Calculated properties

Task: estimate the r2SCAN meta-GGA result for Na2ZnGaF8 (Cmmm, orthorhombic).
Answer: minimum gallium–fluorine bond distance d_min 1.82 angstrom, minimum zinc–fluorine bond distance d_min 1.82 angstrom and minimum sodium–fluorine bond distance d_min 2.19 angstrom

Q: What does r2SCAN meta-GGA give for La2Am (R-3m)?
A: The minimum lanthanum–americium bond distance d_min is 3.67 angstrom.